DFT results

crystal; space group; theory; result
Ni5Si3; I4cm; r²SCAN; "Ni 3d PDOS per atom integrated over occupied states 8.9; Ni 3d-band center vs. EF (occupied states) -2.59 eV; Si 3p PDOS per atom integrated over occupied states 3.1; Si 3p-band center vs. EF (occupied states) -4.94 eV"
KBiMgF6; P-31c; r²SCAN; "electric field gradient Vzz at K -0.022 ×10²¹ V/m²; ηQ(K) 0.00; magnitude of the K quadrupole coupling constant 0.032 MHz; highest nuclear quadrupole resonance frequency of potassium 0.016 MHz; electric field gradient Vzz at Bi 17.3 ×10²¹ V/m²; ηQ(Bi) 0.00"
AuCrSnS3; Cmcm; r²SCAN; "shear modulus 31.9 GPa; Young's modulus 81.9 GPa; Poisson ratio (ν) 0.28; D_calc 6.19 g/cc; K 60.5 GPa; universal anisotropy factor AU 0.81"
La2YGa; Cmcm; r²SCAN; "electric field gradient Vzz at La 9.96 ×10²¹ V/m²; ηQ(La) 0.54; magnitude of the La quadrupole coupling constant 49.6 MHz; highest nuclear quadrupole resonance frequency of lanthanum 10.3 MHz; electric field gradient Vzz at Y 7.31 ×10²¹ V/m²; ηQ(Y) 0.01"
AgHg2TlS4; I-42m; HSE06; "theoretical largest gap near EF 0.362 eV; theoretical energy gap between occupied and unoccupied states 0.362 eV"
TaN-ended TaN(11−21) (ε-TaN structure) with a Cu(111) overlayer; -; r2SCAN+rVV10; "work of separation W_sep 2.62 J/m^2; Wad (capped at 2γ_metal) 2.62 J/m^2; θc 65.5 °; interface distance d_int 1.99 Å"
Ba2FeInO5; Cmc21; r2SCAN+U; cell volume per atom 15.9 Å3/atom
Ag7MnF12; P-1; r2SCAN+U; formation enthalpy -1.55 eV atom⁻¹